Simulation summary

crystal, symmetry, functional, remark, result
bcc Ba, -, RPBE, -, conventional cell volume (2 atoms) 117.2 Å³; volume per atom 58.62 Å³
CoNi2Cu4, Immm, PBEsol, -, conventional cell volume 152.5 Å³; number of formula units Z 2; volume per atom 10.89 Å³
MnPdGe, Ima2, r²SCAN, -, conventional cell volume (Z = 12) 553.0 Å³
Mn5OF11, P1, r2SCAN+U, -, conventional cell volume 227.6 Å³; number of atoms in the cell 17
Cs2KRbS2 (cesium potassium rubidium sulfide), P-4m2, HSE06, -, conventional cell volume 248.8 Å³; number of atoms in the cell 6; volume per atom 41.47 Å³
FePdAs2Se2, P21, LDA, -, conventional cell volume 200.9 Å³; number of formula units Z 2
L12 Pt3Sn, Pm-3m, LAK, -, conventional cell volume 68.16 Å³; number of formula units Z 1
Ge3Si5, Amm2, SevenNet-0 (machine-learned potential), -, conventional cell volume 343.7 Å³; number of formula units Z 2
TiNb12Al3 intermetallic, Pmmm, r²SCAN, -, conventional cell volume (Z = 1) 280.6 Å³
KMo2O6 (potassium molybdenum oxide), P4/mmm, r²SCAN, -, conventional cell volume 114.4 Å³; number of formula units Z 1
NbCoTe2 (niobium cobalt telluride), Cmce, rVV10, -, conventional cell volume 740.7 Å³; number of atoms in the cell 32
BaSrCaSeO6, F-43m, PBEsol, -, conventional cell volume (Z = 4) 529.1 Å³
Pd4AgAu3, I4/mmm, r²SCAN, -, conventional cell volume (16 atoms) 257.9 Å³
WSeS, P-6m2, GFN1-xTB (tight binding), -, conventional cell volume (12 atoms) 214.9 Å³
CuSiO3·H2O, R-3, r²SCAN, -, conventional cell volume (hexagonal axes) 1426 Å³; number of formula units Z 18
Ga4N2PAs, Pm, MACE-MPA-0 (machine-learned potential), -, conventional cell volume 133.5 Å³; number of formula units Z 1; volume per atom 16.68 Å³
KSrPd2Ge2 (potassium strontium palladium germanide), P21, r²SCAN, -, conventional cell volume 299.8 Å³; number of atoms in the cell 12; volume per atom 24.98 Å³
Rb2GeBr2Cl4, I4/mmm, r2SCAN+rVV10, -, conventional cell volume 504.2 Å³; number of formula units Z 2; volume per atom 28.01 Å³
PbSnS2 (lead tin sulfide), Amm2, rVV10, -, conventional cell volume (8 atoms) 206.3 Å³; volume per atom 25.79 Å³
Hf3Zr3PtPd intermetallic, R3, r2SCAN+rVV10, -, "conventional cell volume (hexagonal axes, 24 atoms) 473.8 Å³"
Th2Mn3Al intermetallic, R-3m, r²SCAN, -, "conventional cell volume (hexagonal axes, Z = 3) 373.3 Å³"
Zr3Ta5Si8 (zirconium tantalum silicide), Pm, WC, -, conventional cell volume 254.2 Å³; number of atoms in the cell 16
SnGeS4, P2/m, LDA, -, conventional cell volume 121.2 Å³; number of formula units Z 1
CoNi3 intermetallic, Cmmm, r²SCAN, -, conventional cell volume 84.64 Å³; number of atoms in the cell 8; volume per atom 10.58 Å³
PbInCrF6 (lead indium chromium fluoride), P-31c, r2SCAN+U, -, conventional cell volume 294.3 Å³; number of formula units Z 2
KIn2 intermetallic, Imma, PBEsol, -, conventional cell volume (12 atoms) 372.0 Å³
SrCaLa intermetallic, P-3m1, r²SCAN, -, conventional cell volume (Z = 2) 272.8 Å³
Ag3TaTe4 (silver tantalum telluride), Pm, r²SCAN, -, conventional cell volume (Z = 1) 233.0 Å³; volume per atom 29.12 Å³
Ag3VO4 (silver vanadium oxide), C2/c, r²SCAN, -, conventional cell volume 462.4 Å³; number of atoms in the cell 32
Pb2HfTiO6, R3m, PET-OMat-S (machine-learned potential), -, conventional cell volume (hexagonal axes) 409.4 Å³; number of formula units Z 3
CCl2Se4, Pna21, r2SCAN+D3(BJ), doubtful: it relaxed to a cell whose proportions differ from the given one's by over 8%, conventional cell volume (Z = 4) 709.3 Å³
KLa2Ti6Bi10 intermetallic, Fmmm, r2SCAN+rVV10, -, conventional cell volume 2072 Å³; number of atoms in the cell 76